{"formula": "Mo₂Ta₂O₁₁", "sg": "C2/m, no. 12", "case": "(100) slab", "xc": "band alignment in G0W0 (on r2SCAN's bands)", "surface IP (G0W0) [eV]": 9.20, "surface one-shot GW electron affinity at the most stable facet [eV]": 6.16}
{"formula": "Y₄CO₃", "sg": "P2/c, no. 13", "xc": "r2SCAN", "visible light transmission (VLT) through a 10 nm film [%]": 88, "spectral extent of optical hyperbolicity [eV]": 0.00, "average interband contribution to Im(ε) in the 800–2500 nm range": 8.3}
{"formula": "GaLuTeO₆", "sg": "P312, no. 149", "xc": "r2SCAN", "absolute value of eQV_zz/h at the gallium nucleus [MHz]": 8.14, "frequency of the uppermost Ga NQR line [MHz]": 4.07, "Te-site V_zz [×10²¹ V/m²]": 2.27, "Te-site field-gradient asymmetry parameter": 0.00, "O-site V_zz [×10²¹ V/m²]": 9.92, "O-site field-gradient asymmetry parameter": 0.84}
{"formula": "MnNbTi", "sg": "Imma, no. 74", "xc": "r2SCAN", "absolute value of eQV_zz/h at the niobium nucleus [MHz]": 55.9, "frequency of the uppermost Nb NQR line [MHz]": 9.21, "Mn-site V_zz [×10²¹ V/m²]": -1.44, "Mn-site field-gradient asymmetry parameter": 0.03, "absolute value of eQV_zz/h at the manganese nucleus [MHz]": 11.5, "frequency of the uppermost Mn NQR line [MHz]": 3.44}
{"formula": "Zn2STe", "sg": "R3m", "case": "+1.8% shear strain between [0001] and [1-100]", "xc": "Stillinger-Weber (force field)", "remark": "without LO-TO splitting", "highest Γ-point phonon frequency [cm⁻¹]": 441}
{"formula": "Y₂Se₃", "sg": "Fddd, no. 70", "xc": "r2SCAN+rVV10 and r2SCAN", "hole–LO-phonon Fröhlich coupling α_h": 1.66, "binding energy of the hole polaron [meV]": 50, "hole effective mass including the polaron correction [m0]": 1.0, "mean energy of the longitudinal polar phonons [meV]": 29}
{"formula": "Ga4AsP3", "sg": "P-43m", "xc": "r2SCAN", "vibrational free energy F_vib at T = 50 K [meV per atom]": 43, "vibrational free energy F_vib at T = 100 K [meV per atom]": 40, "vibrational free energy F_vib at T = 200 K [meV per atom]": 26, "vibrational free energy F_vib at T = 298 K [meV per atom]": 3, "vibrational free energy F_vib at T = 600 K [meV per atom]": -110, "vibrational free energy F_vib at T = 1000 K [meV per atom]": -318}
{"formula": "C₁₄H₂₀N₂S₂", "sg": "P2₁/c, no. 14", "xc": "HSE06", "calculated direct band gap [eV]": 3.27, "calculated band-gap energy (incl. SOC) [eV]": 3.27}
{"formula": "BaRbPO₄", "sg": "Pnma, no. 62", "xc": "HSE06", "calculated direct band gap [eV]": 6.97}
{"formula": "film of LaOCl(001) (P4/nmm) on KErS₂(101̄4) (R3̄m)", "xc": "r2SCAN+rVV10", "work of separation W_sep [J/m2]": 0.653, "shortest interfacial contact distance [angstrom]": 2.72, "interfacial dipole [eV]": 0.804}
{"formula": "SnIr₂LaSi", "sg": "I4mm, no. 107", "xc": "LAK", "volume [Å^3/atom]": 20.4}
{"formula": "NiKAsF₆", "sg": "P3, no. 143", "xc": "r2SCAN+U", "Curie–Weiss temperature [K]": -0.56}
{"formula": "perovskite ZnGeO₃", "sg": "Pnma, no. 62", "case": "substitutional Ga impurity at the Ge site, site fraction 1/8", "xc": "r2SCAN+D3(BJ)-ATM", "total spin moment per cell [μ_B]": 0.960, "largest single-site spin moment (m_max) [μ_B]": 0.059}
{"formula": "Ta₃LaO₉", "sg": "C2/m, no. 12", "case": "conduction electrons", "xc": "HSE06+SOC", "maximum PF/τ at 300 K with a Seebeck coefficient of at least 100 μV/K in magnitude [×10¹⁰ W/(m K² s)]": 9.3}
{"formula": "Ir₃V", "sg": "Pmmn, no. 59", "xc": "r2SCAN", "calculated band-gap energy (incl. SOC) [eV]": 0.00}
{"formula": "Er₃LaS₆", "sg": "P2₁/m, no. 11", "xc": "r2SCAN", "La-site V_zz [×10²¹ V/m²]": -3.79, "La-site field-gradient asymmetry parameter": 0.36, "absolute value of eQV_zz/h at the lanthanum nucleus [MHz]": 18.9, "frequency of the uppermost La NQR line [MHz]": 3.99}